We ran MACE-MPA-0 (machine-learned potential) on GaLuGe (space group P-6m2) and found that its unit-cell volume (Z = 1) is 58.93 Å³.